Calculated properties

r²SCAN+rVV10 with HSE06 band edges gives orthorhombic BiVO4 (010) with a hexagonal Ti2AlC (0001) overlayer (remark: this method failed a lab check: a barrier's change between two metals on one substrate) a hole barrier of 3.27 eV. r²SCAN with hybrid band edges predicts that a-Ga0.7La0.3O1.5 deposited on 4H-SiC (remark: a learned potential made the glass) has a hole barrier of 2.165 eV.